In2S3 (Cmc21) by r2SCAN+rVV10 -> m*_h,b 0.54 m₀, hole eff. mass (a direction) 1.1 m₀, hole effective mass along c 2.6 m₀
C9H20Br4ClN (I-4, no. 82) by r2SCAN+rVV10 -> m_h* (ab plane) 3.9 m₀, hole effective mass along c 2.1 m₀
GaInZnTe4 (I-4, no. 82) by r2SCAN+rVV10 -> m_h* (ab plane) 0.44 m₀, hole effective mass along c 0.57 m₀
GdPmO2I2 (P4mm, no. 99) by r2SCAN+rVV10 -> m_h* (ab plane) 0.65 m₀, hole effective mass along c 2.6 m₀
SnZnP2O7 (P-1, no. 2) by r2SCAN -> hole effective mass at 12° from the normal to the ac plane 3.4 m₀, hole effective mass at 22° from the normal to the bc plane 8.2 m₀, hole band mass in a direction inclined at 18° to [001] 23 m₀
GaSrAsO (P63mc, no. 186) by r2SCAN -> m_h* (ab plane) 0.39 m₀, hole effective mass along c 3.3 m₀
LiErIn2Cl6 (P21/c) by r2SCAN+rVV10 -> hole effective mass perpendicular to the ab plane 0.88 m₀, hole eff. mass (a direction) 3.2 m₀, m*_h,b 5.1 m₀
SnRb2F8 (C2/m, no. 12) by r2SCAN -> m*_h,b 7.5 m₀, hole effective mass at 12° from the normal to the bc plane 13 m₀, hole band mass in a direction inclined at 12° to [001] 46 m₀
AuRb5Sb2 (R-3m, no. 166) by r2SCAN+rVV10 -> m_h* (ab plane) 1.5 m₀, hole effective mass along c 2.4 m₀
LiNa2BN2 (C2/m, no. 12) by r2SCAN -> m*_h,b 1.0 m₀, effective hole mass along a direction 16° from the a axis 2.7 m₀, hole effective mass at 16 degrees from the direction perpendicular to the ab plane 11 m₀
MgKAsSe3 (P21/m, no. 11) by r2SCAN+rVV10 -> m*_h,b 0.32 m₀, effective hole mass along a direction 3° from the a axis 1.8 m₀, hole effective mass at 3 degrees from the direction perpendicular to the ab plane 24 m₀
MgK2SiTe4 (I-42m, no. 121) by r2SCAN+rVV10 -> m_h* (ab plane) 0.72 m₀, hole effective mass along c 1.7 m₀
Ra2HIO6 (Cm, no. 8) by r2SCAN -> hole effective mass at 5 degrees from the direction perpendicular to the ab plane 6.0 m₀, m*_h,b 6.7 m₀, effective hole mass along a direction 5° from the a axis 41 m₀
FeAgLaCaO6 (P1, no. 1) by r2SCAN+U -> m*_h (8° off [101]) 1.3 m₀, hole effective mass at 14° from the b axis 1.4 m₀, m*_h (19° off [1−1−1]) 7.6 m₀
K2UPuN4 (P2/m) by r2SCAN -> effective hole mass along a direction 7° from the a axis 3.2 m₀, m*_h,b 3.7 m₀, hole effective mass at 7 degrees from the direction perpendicular to the ab plane 11 m₀
Zn2CdNaF7 (Imma, no. 74) by r2SCAN -> m*_h,b 1.1 m₀, hole effective mass along c 4.8 m₀, hole eff. mass (a direction) 7.3 m₀
In5P3S3 (Pmm2, no. 25) by r2SCAN+rVV10 -> hole eff. mass (a direction) 0.57 m₀, hole effective mass along c 5.5 m₀
(NH4)2SiF6 (P63mc) by r2SCAN+rVV10 -> m_h* (ab plane) 28 m₀, hole effective mass along c 22 m₀
C9H10N2O (P-1, no. 2) by r2SCAN+rVV10 -> effective hole mass along a direction 13° from the a axis 3.4 m₀, hole band mass in a direction inclined at 10° to [001] 8.4 m₀, hole effective mass at 2° from the normal to the ac plane 45 m₀
19H-SiC by r2SCAN -> m_h* (ab plane) 1.2 m₀, hole effective mass along c 3.4 m₀; vs experiment: SiC (6H, P63mc): hole mass 0.66 m_e (in the basal plane), hole mass 1.85 m_e (along c, 298 K)
SrAgTlF6 (P42nm, no. 102) by r2SCAN -> m_h* (ab plane) 3.3 m₀
CuLi5Se3 (C2/c, no. 15) by r2SCAN -> hole effective mass along c 0.51 m₀, m*_h,b 1.6 m₀, effective hole mass m_h along the reciprocal axis a* 7.8 m₀
AlLiKRbF6 (R-3m, no. 166) by r2SCAN -> m_h* (ab plane) 7.3 m₀
C9H7AgBF4N7 (P21/m, no. 11) by r2SCAN+rVV10 -> m*_h,b 1.5 m₀
HfAgKSeS2 (P21/m, no. 11) by r2SCAN -> m*_h,b 0.32 m₀, m*_h (2° off [101]) 1.2 m₀, m*_h (7° off [10−1]) 12 m₀
Ag5KS3 (P-62c, no. 190) by r2SCAN -> m_h* (ab plane) 0.79 m₀, hole effective mass along c 2.5 m₀
MgCo3O13P3 (P-1, no. 2) by r2SCAN+U -> effective hole mass along a direction 2° from the a axis 5.1 m₀, m*_h (12° off [011]) 38 m₀
Ga2Sr4O7 (P21/c, no. 14) by r2SCAN -> m*_h,b 4.1 m₀, hole band mass in a direction inclined at 27° to [001] 5.1 m₀, m*_h (11° off [101]) 13 m₀
O2AuF6 (P-1, no. 2) by r2SCAN+rVV10 -> hole effective mass at 2° from the b axis 2.7 m₀, hole band mass in a direction inclined at 19° to [001] 5.3 m₀, hole effective mass at 19° from the normal to the bc plane 23 m₀
C7H5ClN4O (P21/c, no. 14) by r2SCAN+rVV10 -> m*_h,b 7.2 m₀, m*_h (26° off [101]) 19 m₀
NpTlRb2F8 (I-4m2, no. 119) by r2SCAN -> m_h* (ab plane) 7.0 m₀
Mo2Te3Se (P3m1, no. 156) by r2SCAN+rVV10 -> m_h* (ab plane) 1.1 m₀